According to AM05, a Te-on-Br substitution (site 2 of 2) in KTl<sub>2</sub>Br<sub>3</sub> [C2/m] (1 out of 15) has a total spin magnetic moment of the cell of 1 Bohr magnetons and a max. atomic spin moment m<sub>s</sub> of 0.479 Bohr magnetons.

According to GGA-PBEsol, filled skutterudite LaFe<sub>4</sub>Sb<sub>12</sub> has a net magnetic moment μ of 0.05 μ_B/atom.

According to HSE06 hybrid DFT, a (20-1)-oriented surface of monoclinic Ba<sub>2</sub>BiSbO<sub>6</sub> (terminated by half a plane of Bi over BaO<sub>2</sub>, from the bulk band edges) has a surface electron affinity (EA) of 0.99 eV.

At the r2SCAN meta-GGA level, ZrRh<sub>2</sub>IrB [P4/mmm] shows an EFG asymmetry parameter η at the B site of 0.00.

According to r2SCAN meta-GGA, MgAu5 [P-62m] has a V<sub>zz</sub>(Mg) of -0.19 ×10²¹ V/m², an EFG asymmetry parameter η at the Mg site of 0.00, a Mg quadrupolar coupling constant C<sub>Q</sub> (absolute value) of 0.904 MHz and a max. NQR freq. (Mg) of 0.271 MHz.

At the r2SCAN meta-GGA level, YFe<sub>2</sub>Al<sub>9</sub> [I4<sub>1</sub>/amd] shows a Fermi-level DOS projected onto Y 4d orbitals (per eV per Y atom) of 0.77, a Fermi-level DOS projected onto Fe 3d orbitals (per eV per Fe atom) of 0.94 and a Fermi-level DOS projected onto Al 3p orbitals (per eV per Al atom) of 0.21.

At the r2SCAN meta-GGA level, Zr<sub>2</sub>Au<sub>6</sub>Zn [C2/m] (remark: metallic, and in good metals electrons carry most of the heat) shows a Pugh ratio (K/G) of 4.02, a longitudinal acoustic velocity of 3.67 km/s, a transverse speed of sound of 1.59 km/s, a mean sound velocity v<sub>m</sub> of 1.79 km/s, a θ<sub>D</sub> of 203 K and a minimum lattice thermal conductivity of 0.55 W m⁻¹ K⁻¹.

At the r2SCAN meta-GGA level, a-In<sub>0.77</sub>Zn<sub>0.23</sub>O<sub>1.385</sub> (remark: a learned potential made the glass) shows a static relative permittivity ε<sub>r</sub> of 15.484.

According to r2SCAN meta-GGA, V<sub>3</sub>NiIr<sub>2</sub> [Cmmm] has a shear modulus of 115 GPa, a modulus of elasticity in tension of 300 GPa, a lateral contraction ratio ν of 0.30, a ρ of 12.7 g/cm3, a bulk modulus B of 252 GPa and an A^U of 1.1.

According to HISS, Rb<sub>2</sub>CrH<sub>5</sub> [P4/mmm] (remark: not the ground state) has a directionally averaged hole effective mass (harmonic mean) of 1.090 m₀, an isotropic shear modulus μ (Hill approximation) of 14.41 GPa, a polycrystalline Young's modulus (Hill) of 35.07 GPa, an elastic constant C<sub>11</sub> of 41.77 GPa, an elastic constant C<sub>12</sub> of 3.63 GPa and an elastic constant C<sub>13</sub> of 9.87 GPa.

At the MACE-MPA-0 (machine-learned potential) level, a (010)-oriented surface of ordered In<sub>0.2</sub>Ga<sub>0.4</sub>Al<sub>0.4</sub>P [Cm] (t<sub>film</sub> = 7.8 Å) shows a surface energy per unit area of 0.70 J/m².

According to r²SCAN+rVV10, Al<sub>2</sub>CS [P-3m1] has an enthalpy of formation of -0.73 eV/atom.